Calculated properties

With r²SCAN, we obtain for the (100) surface of A15 Nb3Ga (Pm-3n) (ending in half a plane of Nb over Nb2Ga) a surface energy per unit area of 2.16 J/m².
Calculations on the Ti6C2N (001) surface (P4_2/mnm) (9.2 Å thick layer) with HSE (remark: doubtful: it includes the strain energy of another functional's geometry) yield a surface energy per unit area of 3.24 J/m².
With r²SCAN, we obtain for the ScTi2GeN2 (10-17) surface (R-3m) a surface energy per unit area of 1.60 J/m².
With r²SCAN+rVV10, we obtain for the (101) surface of BeSc2Te4 (Pnma) a surface energy per unit area of 0.50 J/m².
Calculations on the TaVB3 (110) surface (Cmcm) (outermost layer Ta, subsurface V) with r²SCAN yield a surface energy per unit area of 3.69 J/m².
Calculations on the Hf3Ga2Sb (100) surface (Pbcm) (outermost layer Sb, subsurface Hf) with r²SCAN yield a surface energy per unit area of 1.25 J/m².
Calculations on the Ra4Hf3TiO12 (101) surface (P4/mmm) with r²SCAN (remark: perhaps lowered by a distortion) yield a surface energy per unit area of 1.28 J/m².
With rigid-ion Morse (force field), we obtain for the NiSiO3 (001) surface (C2/c) (4.9 Å thick layer) (remark: doubtful: the cells may differ in a second way, such as a distortion that only some of them made, so their differences needn't come from the stated change) a surface energy per unit area of 1.53 J/m².